Computed values

With GGA-PBEsol, we obtain for AsGaPSb (Pmm2, no. 25) a cell volume V of 103.2 Å³ and a number of formula units Z of 1.

Calculations on IrMn2 (Fd-3m, no. 227) with BEEF-vdW yield a volume of the unit cell of 292.3 Å³ and a number of formula units Z of 8.

Calculations on BaCo2O14P4 (P-1, no. 2) with r2SCAN+U yield a volume of the conventional unit cell of 279.1 Å³ and a number of atoms in the cell of 21.

With r²SCAN, we obtain for NbCuIn2 (P4/mmm) a unit cell volume (4 atoms) of 71.94 Å³ and a volume per atom of 17.98 Å³.

Calculations on C7H10O5 (P1, no. 1) with rVV10 yield a conventional cell volume of 183.5 Å³ and a number of formula units Z of 1.

Calculations on Cd2(OH)SCl (R-3m) with HSE06+D3 yield a unit cell volume (hexagonal axes, Z = 6) of 595.1 Å³.

Calculations on W2Ga2Al7 (C2/m) with r2SCAN+SOC yield a unit-cell volume (Z = 2) of 352.1 Å³.

Calculations on InNbO3 (P-1) with r²SCAN yield a volume of the conventional unit cell of 170.6 Å³ and a number of atoms in the cell of 10.